Calculated properties

[DFT-r2SCAN] orthorhombic GeLi2Te3 [Imm2, no. 44]: volume of the unit cell = 364.8 Å³, number of atoms in the cell = 12
[DFT-PBEsol] tetragonal NbTaZr [I4mm, no. 107]: cell volume (6 atoms) = 114.5 Å³
[DFT-PBEsol] monoclinic FeP4Tc2 [C2/m, no. 12]: unit-cell volume (Z = 2) = 184.7 Å³, volume per atom = 13.19 Å³
[HSEsol] KAg2NbS4 [Ama2]: cell volume V (Z = 4) = 880.0 Å³
[DFT-r2SCAN] orthorhombic LiNbO3 [Pnma, no. 62]: cell volume V = 210.8 Å³, number of atoms in the cell = 20
[revPBE] orthorhombic Na2S6Sn2Zn [Fdd2, no. 43]: unit cell volume (88 atoms) = 2474 Å³, volume per atom = 28.11 Å³
[DFT-r2SCAN] monoclinic ordered Sc0.125Ga0.875N [Cm, no. 8]: unit cell volume (32 atoms) = 375.7 Å³, volume per atom = 11.74 Å³
[DFT-r2SCAN] cubic ordered Hf0.5Zr0.5Re [Fm-3m, no. 225]: cell volume V (16 atoms) = 281.3 Å³
[PET-OMat-S (machine-learned potential)] tetragonal Mo2Rh3 [I4/mmm, no. 139]: unit cell volume = 150.5 Å³, number of formula units Z = 2
[r²SCAN+D4] YBiS3 [Pnma]: volume of the conventional unit cell (Z = 4) = 463.2 Å³
[DFT-PBE] CsGeClI2 [Pmmm]: volume of the unit cell (Z = 1) = 195.9 Å³
[DFT-PBEsol] rhombohedral Cd2HgS5Zn2 [R3m, no. 160]: volume of the unit cell (hexagonal axes) = 676.4 Å³, number of formula units Z = 3
[DFT-r2SCAN] tetragonal AsCu8 [I4/mmm, no. 139]: unit-cell volume = 215.8 Å³, number of formula units Z = 2, volume per atom = 11.99 Å³
[MACE-MPA-0 (machine-learned potential)] cubic GaNbO4 [F-43m, no. 216]: cell volume = 624.7 Å³, number of formula units Z = 4, volume per atom = 26.03 Å³
[DFT-PBE] Zr2CN [R-3m] (remark: doubtful): unit cell volume (hexagonal axes) = 150.5 Å³, number of atoms in the cell = 12
[MACE-MPA-0 (machine-learned potential)] orthorhombic Ni2Si2Ti [Fmmm, no. 69]: conventional cell volume = 262.5 Å³, number of atoms in the cell = 20
[DFT-r2SCAN] Sr3ScZn4 [P4/mmm]: unit-cell volume (Z = 1) = 207.3 Å³
[DFT-r2SCAN] hexagonal AsFeTi [P-62m, no. 189]: unit cell volume (Z = 3) = 120.4 Å³
[HSE06+D3] Ag2HgGeTe2Se2 [C2]: unit-cell volume = 440.6 Å³, number of formula units Z = 2
[DFT-PBEsol] CaLa2SnN [P4/mmm]: unit cell volume = 123.8 Å³, number of formula units Z = 1
[DFT-r2SCAN] trigonal CuGaSe2 [P3m1, no. 156]: volume of the conventional unit cell (Z = 1) = 88.44 Å³
[MACE-MPA-0 (machine-learned potential)] La2Sc4As2S [Cm]: unit cell volume (18 atoms) = 435.5 Å³, volume per atom = 24.20 Å³
[r²SCAN+U] ScVCl2F4 [P1]: volume of the conventional unit cell = 129.8 Å³, number of formula units Z = 1
[DFT-PBEsol] CuAu-ordered GaAs0.5P0.5: volume of the unit cell (4 atoms) = 85.30 Å³, volume per atom = 21.32 Å³